Calculated properties

Crystal	Space group	Theory	Unit cell volume (Z = 2) [Å³]
C17H16Cl2FePdS2	P-1, #2	r²SCAN+rVV10	840.8